Q: What does r²SCAN give for W₅Nb₃ (Im3̄m)?
A: The conventional cell volume is 264.5 Å³ and the number of formula units Z is 2.

Q: What does r²SCAN give for NiIrSi₂ (Pmc2₁)?
A: The conventional cell volume (8 atoms) is 105.0 Å³.